According to RPBE, the (0001) surface plane of Nb₃W₂Mo₄ [P3̄m1] (remark: on (0001), with the saddle 0.90 eV below the gas) has a barrier to splitting gaseous CO in RPBE of 0.00 eV.